Within DFT (r2SCAN), the Nb-Sn compound NbSn2 in P6_222 is found to have a spread of the superconducting gap over the Fermi surface in r2SCAN of 22 %, a coherence length without defects in r2SCAN of 44 nm, a London penetration depth without defects in r2SCAN of 95 nm, a product of λ and the phonons' mean square energy in r2SCAN of 209 meV² and a logarithmic mean energy of the phonons that couple of 15.8 meV.